Simulation summary

formula  space group  theory  result
Sc-Pt-In compound ScPtIn  P-62m  r²SCAN  unit-cell volume 174.7 Å³; number of atoms in the cell 9; volume per atom 19.41 Å³
LiAlS2  P-4m2  LDA  unit-cell volume 75.41 Å³; number of atoms in the cell 4